Computed values

When cubic Mg1 Rh2 V1 (space group Fm-3m, #225) is calculated with r2SCAN meta-GGA, the DOS at the Fermi level is 0.70 per eV per atom.